Q: What does DFT-r2SCAN give for V2CoPt2 (C2/m)?
A: The number of 3d electrons per vanadium atom in filled states is 3.9, the DOS-weighted average of E − E_F over occupied V 3d states is -2.08 eV, the number of 3d electrons per cobalt atom in filled states is 7.7, the DOS-weighted average of E − E_F over occupied Co 3d states is -2.26 eV, the number of 5d electrons per platinum atom in filled states is 8.9 and the DOS-weighted average of E − E_F over occupied Pt 5d states is -4.29 eV.

Task: estimate the r2SCAN+U result for MnFe(PO4)2 (#11).
Answer: number of 2p electrons per oxygen atom in filled states 5.0 and VBM-referenced center of mass of the occupied O 2p partial DOS -3.39 eV

Task: estimate the r2SCAN+U result for NiSn(SO4)2 (#12).
Answer: number of 3p electrons per sulfur atom in filled states 1.2, VBM-referenced center of mass of the occupied S 3p partial DOS -6.81 eV, number of 2p electrons per oxygen atom in filled states 4.9 and VBM-referenced center of mass of the occupied O 2p partial DOS -3.62 eV

Task: estimate the DFT-r2SCAN result for Zn2SnF6 (P-31m).
Answer: number of 2p electrons per fluorine atom in filled states 5.7 and VBM-referenced center of mass of the occupied F 2p partial DOS -4.35 eV

Task: estimate the DFT-r2SCAN result for Sc4OsCu2Ga (#166).
Answer: number of 3d electrons per scandium atom in filled states 1.9, DOS-weighted average of E − E_F over occupied Sc 3d states -2.06 eV, number of 5d electrons per osmium atom in filled states 7.3, DOS-weighted average of E − E_F over occupied Os 5d states -2.16 eV, number of 3d electrons per copper atom in filled states 9.7 and DOS-weighted average of E − E_F over occupied Cu 3d states -3.23 eV

Q: What does DFT-r2SCAN give for Hf3Co2Pd (P4/mmm)?
A: The number of 5d electrons per hafnium atom in filled states is 3.1, the DOS-weighted average of E − E_F over occupied Hf 5d states is -2.66 eV, the number of 3d electrons per cobalt atom in filled states is 7.7, the DOS-weighted average of E − E_F over occupied Co 3d states is -2.60 eV, the number of 4d electrons per palladium atom in filled states is 9.2 and the DOS-weighted average of E − E_F over occupied Pd 4d states is -3.99 eV.

Q: What does DFT-r2SCAN give for CaAu4In5 (#12)?
A: The number of 5d electrons per gold atom in filled states is 9.6, the DOS-weighted average of E − E_F over occupied Au 5d states is -5.03 eV, the number of 5s electrons per indium atom in filled states is 1.3, the DOS-weighted average of E − E_F over occupied In 5s states is -5.49 eV, the number of 5p electrons per indium atom in filled states is 2.1 and the DOS-weighted average of E − E_F over occupied In 5p states is -3.51 eV.

Q: What does DFT-r2SCAN give for C14 GdRu2?
A: The number of 5d electrons per gadolinium atom in filled states is 2.1, the DOS-weighted average of E − E_F over occupied Gd 5d states is -2.38 eV, the number of 4f electrons per gadolinium atom in filled states is 7.1, the DOS-weighted average of E − E_F over occupied Gd 4f states is -4.70 eV, the number of 4d electrons per ruthenium atom in filled states is 7.2 and the DOS-weighted average of E − E_F over occupied Ru 4d states is -2.46 eV.

Task: estimate the DFT-r2SCAN result for Y3PdGa5 (#189).
Answer: number of 4d electrons per yttrium atom in filled states 2.1, DOS-weighted average of E − E_F over occupied Y 4d states -2.40 eV, number of 4d electrons per palladium atom in filled states 9.2, DOS-weighted average of E − E_F over occupied Pd 4d states -3.79 eV, number of 4s electrons per gallium atom in filled states 1.0 and DOS-weighted average of E − E_F over occupied Ga 4s states -6.86 eV

Task: estimate the DFT-r2SCAN result for SrGd2F8 (#12).
Answer: number of 5d electrons per gadolinium atom in filled states 0.9, VBM-referenced center of mass of the occupied Gd 5d partial DOS -2.54 eV, number of 4f electrons per gadolinium atom in filled states 7.1, VBM-referenced center of mass of the occupied Gd 4f partial DOS -0.71 eV, number of 2p electrons per fluorine atom in filled states 5.6 and VBM-referenced center of mass of the occupied F 2p partial DOS -1.69 eV

Q: What does DFT-r2SCAN give for Y2Ni5Zn12 (#166)?
A: The number of 4d electrons per yttrium atom in filled states is 2.7, the DOS-weighted average of E − E_F over occupied Y 4d states is -2.36 eV, the number of 3d electrons per nickel atom in filled states is 9.0, the DOS-weighted average of E − E_F over occupied Ni 3d states is -1.74 eV, the number of 3d electrons per zinc atom in filled states is 10 and the DOS-weighted average of E − E_F over occupied Zn 3d states is -7.56 eV.

Q: What does r2SCAN+rVV10 give for Cs4RaCl6 (#167)?
A: The number of 5p electrons per cesium atom in filled states is 6.0, the VBM-referenced center of mass of the occupied Cs 5p partial DOS is -5.96 eV, the number of 3p electrons per chlorine atom in filled states is 5.8 and the VBM-referenced center of mass of the occupied Cl 3p partial DOS is -0.49 eV.

Task: estimate the DFT-r2SCAN result for La4Co2Cd3 (#10).
Answer: number of 4d electrons per cadmium atom in filled states 9.9 and DOS-weighted average of E − E_F over occupied Cd 4d states -8.87 eV

Task: estimate the r2SCAN+rVV10 result for K3CeU2S6 (#12).
Answer: number of 5f electrons per uranium atom in filled states 3.1, VBM-referenced center of mass of the occupied U 5f partial DOS -0.48 eV, number of 3p electrons per sulfur atom in filled states 4.8 and VBM-referenced center of mass of the occupied S 3p partial DOS -3.69 eV

Q: What does DFT-r2SCAN give for Ti5As2S (#55)?
A: The number of 3d electrons per titanium atom in filled states is 3.1, the DOS-weighted average of E − E_F over occupied Ti 3d states is -2.01 eV, the number of 4s electrons per arsenic atom in filled states is 1.5, the DOS-weighted average of E − E_F over occupied As 4s states is -12.28 eV, the number of 4p electrons per arsenic atom in filled states is 3.9 and the DOS-weighted average of E − E_F over occupied As 4p states is -4.36 eV.

Q: What does DFT-r2SCAN give for FeNi5Pt6 (#71)?
A: The number of 3d electrons per iron atom in filled states is 6.4, the DOS-weighted average of E − E_F over occupied Fe 3d states is -3.81 eV, the number of 3d electrons per nickel atom in filled states is 8.7, the DOS-weighted average of E − E_F over occupied Ni 3d states is -2.06 eV, the number of 5d electrons per platinum atom in filled states is 9.0 and the DOS-weighted average of E − E_F over occupied Pt 5d states is -3.74 eV.